First-principles data

r2SCAN + SOC gives IrFeZnO$_{6}$ (P$\bar{3}$1c) a magneto-crystalline anisotropy energy density K$_{MCA}$ of 13.9 MJ/m³ and a magneto-crystalline anisotropy energy E$_{MCA}$ of 4.2 meV per magnetic atom.
DFT-r2SCAN gives Ga$_{2}$ZnAg$_{2}$ (Cmc2$_{1}$) a shortest Zn–Ga distance of 2.62 Å and a shortest Ag–Ga distance of 2.65 Å.
DFT-r2SCAN gives AuAgCa$_{4}$N (Cmcm) an absorption cross section per unit volume of a small sphere in water from 400 to 700 nm of 33 μm²/μm³ and an absorption cross section per unit volume of a small sphere in water from 700 to 1350 nm of 8.0 μm²/μm³.
DFT-r2SCAN gives CuPt$_{2}$W (P4/mmm) an average Bader volume of W of 12.9 Å3, an average Bader volume of Pt of 17.0 Å3 and an average Bader volume of Cu of 10.7 Å3.
PBEsol+DMFT predicts that Hf4Cr (I4/m) has a largest lasting magnetic moment of any d shell in the paramagnetic regime of 0.551 Bohr magnetons, a largest instantaneous d-shell moment m$_{inst}$ of 1.946 Bohr magnetons and a m*/m$_{band}$ of 1.163.
DFT (LDA) gives $\mathrm{V_{Hf}}^{0}$ (next to 3 Se and 3 Te) in a sheet of TiHf$_{2}$Se$_{4}$Te$_{2}$ (periodic cell with 27 atoms) (remark: doubtful) a work function Φ of 5.6 eV.
DFT-r2SCAN gives La2InGa2 (Cmmm) a formation energy per atom of -0.7 eV atom⁻¹.
DFT-r2SCAN predicts that TaPt4Be3 (P4/mmm) has a DOS at the Fermi level (SOC included) of 0.28 per eV per atom and a cohesive energy E$_{c}$ including the spin-orbit interaction of 5.69 eV atom⁻¹.
DFT-r2SCAN predicts that Co$_{3}$Fe (Immm) has a width of the hyperbolic region of 0.00 eV and a mean interband ε″ (800–2500 nm) of 19.
r2SCAN+U+rVV10 gives Cr$_{3}$SBr$_{7}$ (P3m1) a μ_0M_s of 0.38 T.
r2SCAN shifted to the HSE06 gap gives PbKRbF$_{6}$ (P$\bar{3}$1c) an index of refraction at 589 nm for light polarized perpendicular to the c-axis of 1.44 and an index of refraction for c-polarized light (589 nm) of 1.42.
r2SCAN with HSE06 band edges predicts that $\mathrm{C_{As}}$ in chalcopyrite ZnSiAs$_{2}$ has an ε(0/-) − E$_{v}$ of 0.03 eV and an E$_{c}$ − ε(0/-) of 1.74 eV.
DFT-r2SCAN predicts that Cd$_{2}$Ge$_{7}$O$_{16}$ (P$\bar{4}$b2) has a number of 4d electrons per cadmium atom in filled states of 9.9, a DOS-weighted average of E − E$_{VBM}$ over occupied Cd 4d states of -5.85 eV, a number of 4s electrons per germanium atom in filled states of 0.6, a DOS-weighted average of E − E$_{VBM}$ over occupied Ge 4s states of -7.42 eV, a number of 4p electrons per germanium atom in filled states of 1.0 and a DOS-weighted average of E − E$_{VBM}$ over occupied Ge 4p states of -4.23 eV.
the RPA on formation and cohesion (on r2SCAN's orbitals) predicts that Sn$_{2}$Nb (Fddd) has a RPA atomization energy per atom of 4.75 eV atom⁻¹.
DFT-r2SCAN gives Ti2VN3 (Immm) a K$_{0}$ of 280 GPa.
r2SCAN+rVV10 gives In$_{2}$YNaBr$_{6}$ (R3) a formation energy per atom of -1.5 eV atom⁻¹.
r2SCAN+rVV10 gives La2FeTe4 (Immm) a decomposition energy ΔE$_{d}$ (compound minus competing phases) of 48 meV atom⁻¹ and a density of states at the Fermi level of 0.22 per eV per atom.
r2SCAN+rVV10 gives MnRb$_{2}$Se$_{3}$ (Cmcm) a shortest Mn–Se distance of 2.37 Å and a shortest Rb–Se distance of 3.44 Å.
DFT-r2SCAN gives AlPtMn$_{2}$ (I$\bar{4}$m2) an unscreened Drude plasma energy of 2.03 eV, a lowest plasmon excitation energy of 17.43 eV, a fraction of incident sunlight absorbed by an opaque specimen of 45 %, a luminous transmittance of a 10 nm thick film of 18 % and a mean interband ε″ (800–2500 nm) of 31.
r2SCAN + SOC predicts that electrons in the conduction band of CuLaBaSeS$_{2}$ (Cmcm) has a S (300 K, doping 1e+18 cm⁻³) of -460 uV/K, a S (300 K, doping 1e+19 cm⁻³) of -265 uV/K, a S (300 K, doping 1e+20 cm⁻³) of -100 uV/K and a S (300 K, doping 1e+21 cm⁻³) of -23 uV/K.
DFT-HSE06 predicts that CrCo$_{2}$NaF$_{8}$ (Cmmm) has a theoretical VBM–CBM gap of 4.1 eV.
r2SCAN+rVV10 with HSE06 band edges predicts that Pnma IrSi(101) on Cmc21 Cs2S3(110) (remark: this method failed a lab check: a barrier's change between two metals on one substrate) has an n-type barrier height of 1.62 eV and a p-type barrier height of 0.79 eV.
r2SCAN+rVV10 predicts that ZrOSe (Pnma) has a K$_{0}$ of 103 GPa.
DFT-HSE06 predicts that the ($\mathrm{Zn_{Si}}$–$\mathrm{Sn_{Si}}$) defect complex in Si (remark: at or just beyond a band edge in HSE06) has an ε(+/0) − E$_{v}$ of 0.00 eV and an E$_{c}$ − ε(+/0) of 1.14 eV.
DFT-r2SCAN gives Zn$_{4}$AgPt$_{3}$La$_{2}$ (P$\bar{4}$m2) an unscreened Drude plasma energy of 4.26 eV, a minimum principal-axis bare plasma energy ħω_p,min of 3.38 eV, a lowest plasmon excitation energy of 11.48 eV, a Q$_{LSP}$ (−ε′/ε″) at 633 nm of 0.60, a fraction of incident sunlight absorbed by an opaque specimen of 36 % and a luminous transmittance of a 10 nm thick film of 36 %.
DFT-HSE06 gives $\mathrm{Cu_{Y}}$ in YAG (Al$_{5}$Y$_{3}$O$_{12}$) an ε(0/-) − E$_{v}$ of 1.06 eV, an E$_{c}$ − ε(0/-) of 5.24 eV, an ε(-/2-) − E$_{v}$ of 3.99 eV and an E$_{c}$ − ε(-/2-) of 2.31 eV.
DFT-r2SCAN predicts that Sc$_{4}$PS$_{2}$ (Cmcm) has a spectral reflectance R(λ) at 450 nm of 36 %, a spectral reflectance R(λ) at 550 nm of 41 %, a spectral reflectance R(λ) at 633 nm of 47 % and a spectral reflectance R(λ) at 650 nm of 47 %.
RPA+ on HSE06's orbitals predicts that $\mathrm{B_{i}}$ diffusion in GaAs (1+ charge state) has a migration barrier in all three dimensions of 0.66 eV.
DFT-r2SCAN predicts that CaCu2Sn2 (C2/m) (on the lattice of SrCu2Sn2) has a lowest optical phonon frequency at Γ (imaginary shown as negative) of 88.46 cm^-1.
DFT-r2SCAN gives Cu$_{2}$Sr$_{5}$N$_{4}$ (P4/ncc) an electron effective mass m$_{n}$* (density of states) of 0.66 m0, an effective density of states in the conduction band at room temperature of 1.3e+19 cm^-3, a gap to the next-higher conduction band of 0.22 eV, a hole eff. mass of 12 m0, an effective hole mass for density of states calculations of 19 m0 and a N$_{V}$ (300 K) of 2.1e+21 cm^-3.
DFT-r2SCAN gives Ir$_{3}$Zr$_{2}$Mg$_{2}$ (R$\bar{3}$m) a Bader partial charge averaged over Mg sites of 1.54 e, a Bader partial charge averaged over Zr sites of 1.70 e and a Bader partial charge averaged over Ir sites of -2.16 e.
DFT-PBEsol gives Rb$_{2}$SCl$_{6}$ (Fm$\bar{3}$m) ([111] axis strained uniaxially by -0.5%) a lowest optical phonon frequency at Γ (imaginary shown as negative) of 53.34 cm^-1, a relative permittivity ε$_{r}$ (electronic contribution, averaged over directions) of 3.751, a long-wavelength index of refraction (isotropic average) of 1.937 and a linear birefringence (e-ray index minus o-ray index) of 0.006.